[RPBE] TmPtGa in Pnma, (101) surface: adsorption energy of intact N2 (RPBE) = -0.25 eV